{"formula": "RuNb(100)", "sg": "P4/mmm, tetragonal", "case": "Nb-terminated, with Ru beneath and, on the other side, Ru-terminated, with Nb beneath", "xc": "r2SCAN meta-GGA", "average surface energy [J m-2]": 2.60, "half the trace of the mean surface stress tensor (tensile positive) [N/m]": 1.9}
{"formula": "Pu2ScCaO8", "sg": "Pmmn, orthorhombic", "xc": "r2SCAN meta-GGA", "mean atomic volume [Å^3/atom]": 13.9}
{"formula": "TaDy2LiO6", "sg": "P2_1/c, monoclinic", "xc": "HSE06 hybrid DFT", "remark": "4f levels left out", "theoretical E_gap [eV]": 5.72}
{"formula": "Fe3VTa4", "sg": "I4/mmm, tetragonal", "xc": "DFT (PBEsol)", "ΔHf [eV atom⁻¹]": -0.15}
{"formula": "CoKRb2F6", "sg": "C2/m, monoclinic", "xc": "r2SCAN+U and HSE06", "remark": "has imaginary modes", "optical dielectric constant": 2.14, "ionic contribution to the dielectric constant": 5.36, "RI": 1.46, "double refraction": 0.009, "electronic zero-frequency reflectivity R(0)": 0.035, "electronic polarizability αe [Å³ per formula unit]": 11.3}
{"formula": "In2AgSc3(110)", "sg": "P4/mmm, tetragonal", "case": "film thickness 9.5 Å", "xc": "HSE06 hybrid DFT", "theoretical E_gap [eV]": 0.00}
{"formula": "Zn2MgSe3", "sg": "Cc, monoclinic", "xc": "r2SCAN meta-GGA", "remark": "signs depend on the cell's orientation", "clamped-ion electro-optic coefficient r33 [pm/V]": 2.16, "clamped-ion electro-optic coefficient r62 [pm/V]": 1.46, "clamped-ion electro-optic coefficient r11 [pm/V]": -1.45, "clamped-ion electro-optic coefficient r21 [pm/V]": 1.47, "clamped-ion electro-optic coefficient r42 [pm/V]": -1.04, "clamped-ion electro-optic coefficient r23 [pm/V]": -1.06}
{"formula": "ZrV3Ru4", "sg": "P4/mmm", "xc": "optB88-vdW", "total magnetic moment per atom [μB/atom]": 0.25}
{"formula": "ordered Mn2In0.5Ga0.5C", "sg": "P-6m2, hexagonal", "xc": "r2SCAN meta-GGA", "magnitude of the Ga quadrupole coupling constant [MHz]": 41.4, "max. NQR freq. (Ga) [MHz]": 20.7, "carbon electric field gradient (Vzz) [×10²¹ V/m²]": 0.49, "ηQ(C)": 0.00}
{"formula": "ordered Hf0.75Ti0.25P", "sg": "P3m1, trigonal", "xc": "DFT (PBEsol)", "electronic DOS in a window of about ±0.2 eV centered on the Fermi energy [states/eV per atom]": 0.278}
{"formula": "C20H18F8I2N4O2", "sg": "P-1, triclinic", "xc": "r2SCAN+rVV10", "N 2p orbital occupancy per atom": 3.7, "occupied N 2p band centre relative to the VBM [eV]": -4.23, "I 5p orbital occupancy per atom": 4.9, "occupied I 5p band centre relative to the VBM [eV]": -1.09, "F 2p orbital occupancy per atom": 5.2, "occupied F 2p band centre relative to the VBM [eV]": -6.15}
{"formula": "Ti4CN(100)", "sg": "P2_1/c, monoclinic", "case": "Ti-terminated, with N beneath", "xc": "r2SCAN meta-GGA", "work function [eV]": 3.00}
{"formula": "RbLa2CuSe4", "sg": "Cmcm", "xc": "HSE06 hybrid DFT", "theoretical direct band gap [eV]": 1.98, "theoretical band gap with SOC [eV]": 1.85, "mass per unit volume [g/cc]": 5.18, "energy above the convex hull of competing phases [meV per atom]": -13}
{"formula": "GeSe(001) with a Nb3Pt(100) overlayer", "xc": "r2SCAN+rVV10", "shortest interatomic distance across the interface [Å]": 2.49, "interfacial dipole energy [eV]": -0.0850}
{"formula": "Fm-3m ThSe(100) on Cmcm LaRh(111)", "xc": "r2SCAN+rVV10", "work of separation W_sep [J m-2]": 1.40, "shortest interatomic distance across the interface [Å]": 2.52, "contact potential Vc [eV]": -0.423}
{"formula": "BiAl2Sb", "sg": "I-42d, tetragonal", "xc": "HSE06 + spin-orbit coupling", "thermopower S (undoped, T = 600 K) [uV/K]": -446, "thermopower S (undoped, T = 900 K) [uV/K]": -272}
{"formula": "NbO5P", "sg": "Cmc2_1, orthorhombic", "xc": "r2SCAN meta-GGA", "theoretical direct band gap [eV]": 2.86}
{"formula": "beta-GeS2", "sg": "P21/c", "case": "wavelength: 355, thickness: 2000, diameter: 50, bias: 3, gap: HSE06, bands: semilocal, hole mobility: 10.5", "xc": "AMSET (on r2SCAN's bands)", "remark": "with an input set by hand", "photodiode electron mobility μn [cm2/V·s]": 21.1}
{"formula": "amorphous Zr0.65Ti0.22Ta0.13Ox", "xc": "r2SCAN+rVV10", "remark": "a learned potential made the glass", "average Born effective charge of O [e]": -2.61, "average Born effective charge of Ta [e]": 6.23, "average Born effective charge of Ti [e]": 4.95, "average Born effective charge of Zr [e]": 5.34}
{"formula": "rhombohedral GaLaO3", "case": "Mg_La defect", "xc": "HSE06 hybrid DFT", "transition level ε(+/-) measured from the VBM [eV]": 0.96, "transition level ε(+/-) measured down from the CBM [eV]": 4.52}
{"formula": "Cd3ZnSTe3", "sg": "R3m", "xc": "PET-OMat-S+D3(BJ) (machine-learned potential)", "softest optical mode frequency at q = 0 (negative if unstable) [cm-1]": 21.38}
{"formula": "Ta2BaF12", "sg": "P1, triclinic", "xc": "r2SCAN meta-GGA", "E above hull [meV per atom]": 25, "atomization energy per atom [eV atom⁻¹]": 5.57, "mass per unit volume [g/cc]": 4.86, "ΔEf with SOC [eV atom⁻¹]": -3.670}
{"formula": "Ni3Nb", "sg": "R-3m, rhombohedral", "xc": "r2SCAN+rVV10", "theoretical E_gap [eV]": 0.00}
{"formula": "NiRbCl3(10-10)", "sg": "P6_3/mmc, hexagonal", "case": "Rb-terminated, with Cl beneath", "xc": "r2SCAN+U", "mean in-plane tensile surface stress [N/m]": 0.1}